## HfTiSb (I4/mmm), (001) surface
r²SCAN results
remark: on (001), next to Hf
r2SCAN H2O* dissociation barrier: 0.67 eV
TS energy for H2O bond scission calculated with the r2SCAN meta-GGA: -0.083 eV
r2SCAN final-state (FS) energy of H2O split into neighbouring adsorbates: -2.16 eV

## Cu3Ga4Se8(101) slab (P-4, #81)
r²SCAN results
remark: on the Se side of (101), O next to Ga, H to Se
r2SCAN H2O* dissociation barrier: 0.62 eV
TS energy for H2O bond scission calculated with the r2SCAN meta-GGA: -0.47 eV
r2SCAN final-state (FS) energy of H2O split into neighbouring adsorbates: -0.48 eV